{"formula": "In6TeO12", "sg": "No. 148", "case": "CB electrons", "xc": "r2SCAN + spin-orbit coupling", "largest ratio of power factor to scattering time at 300 K [×10¹⁰ W/(m K² s)]": 1.9, "largest ratio of power factor to scattering time at 600 K [×10¹⁰ W/(m K² s)]": 5.2, "largest ratio of power factor to scattering time at 900 K [×10¹⁰ W/(m K² s)]": 9.4}
{"formula": "Hf3TiO8", "sg": "No. 2", "case": "CB electrons", "xc": "HSE06 + spin-orbit coupling", "remark": "The electrons are so heavy that they may hop rather than move in bands, which the calculation assumes", "largest ratio of power factor to scattering time at 300 K [×10¹⁰ W/(m K² s)]": 7.0, "largest ratio of power factor to scattering time at 600 K [×10¹⁰ W/(m K² s)]": 6.0, "largest ratio of power factor to scattering time at 900 K [×10¹⁰ W/(m K² s)]": 5.3}
{"formula": "LaBO3", "sg": "No. 62", "case": "CB electrons", "xc": "r2SCAN + spin-orbit coupling", "remark": "The electrons are so heavy that they may hop rather than move in bands, which the calculation assumes", "largest ratio of power factor to scattering time at 300 K [×10¹⁰ W/(m K² s)]": 5.7, "largest ratio of power factor to scattering time at 600 K [×10¹⁰ W/(m K² s)]": 4.9, "largest ratio of power factor to scattering time at 900 K [×10¹⁰ W/(m K² s)]": 4.0}
{"formula": "ZnAl2TeSe3", "sg": "No. 1", "case": "hole transport", "xc": "r2SCAN + spin-orbit coupling", "largest ratio of power factor to scattering time at 300 K [×10¹⁰ W/(m K² s)]": 17, "largest ratio of power factor to scattering time at 600 K [×10¹⁰ W/(m K² s)]": 35, "largest ratio of power factor to scattering time at 900 K [×10¹⁰ W/(m K² s)]": 46}